| Formula | Symmetry | Method | Total spin moment [μB per formula unit] |
|---|---|---|---|
| Cl₄P | No. 8 | r2SCAN+rVV10 | 0.00 |